First-principles data

Calculations on Ag4Sc4CdIn3Al4 (Immm) with r2SCAN meta-GGA yield a unit cell volume of 617.4 Å³ and a number of formula units Z of 2.
Calculations on WPt2Ni (I4/mmm) with AM05 yield a cell volume of 109.9 Å³, a number of formula units Z of 2 and a volume per atom of 13.74 Å³.